## Sr2O(CN2) in R-3m, S on N's site, in the growth that favours it most
r²SCAN with HSE06 band edges results
remark: further charges may be stable
formation energy with the Fermi level at midgap: 4.02 eV